Calculated properties

Task: estimate the r²SCAN+rVV10 result for C(0001) (P63/mmc) deposited on CuRhO2(01-12) (R-3m) (remark: this method failed a lab check: work of separation).
Answer: work of separation (WoS) 0.53 J m⁻²

Q: What does r²SCAN+rVV10 give for MoO3(100) (Pnma) deposited on PbS(100) (Fm-3m)?
A: The work of separation (WoS) is 0.463 J m⁻², the shortest film–substrate distance is 2.62 angstrom and the potential step due to the interface dipole is 2.41 eV.

Q: What does r²SCAN+rVV10 give for RbHoO2(10-11) (R-3m) deposited on CaO(100) (Fm-3m)?
A: The work of separation (WoS) is 0.434 J m⁻², the shortest film–substrate distance is 2.40 angstrom and the potential step due to the interface dipole is -2.11 eV.

Task: estimate the r²SCAN+rVV10 result for bilayer CrAsS4 (remark: this method failed a lab check: work of separation).
Answer: reversible work of separation per unit interface area 0.265 J m⁻²

Q: What does r²SCAN+rVV10 give for Pd(111) (Fm-3m) deposited on ZnAl2S4(110) (Fd-3m), lattice match 2 (remark: this method failed a lab check: work of separation)?
A: The work of separation (WoS) is 1.54 J m⁻².

Q: What does r²SCAN+rVV10 give for Mo5Si3(110) (I4/mcm) deposited on HfSe2(0001) (P-3m1) (remark: this method failed a lab check: work of separation)?
A: The work of separation (WoS) is 0.90 J m⁻².

Task: estimate the r²SCAN+rVV10 result for Pt2Si3(10-10) (P63/mmc) deposited on HfSe3(101) (P21/m) (remark: this method failed a lab check: work of separation).
Answer: work of separation (WoS) 1.03 J m⁻²

Q: What does r²SCAN+rVV10 give for ZrSe2(0001) (P-3m1) deposited on MoSe2(0001) (P63/mmc), lattice match 2?
A: The work of separation (WoS) is 0.295 J m⁻², the shortest film–substrate distance is 3.48 angstrom and the potential step due to the interface dipole is 0.254 eV.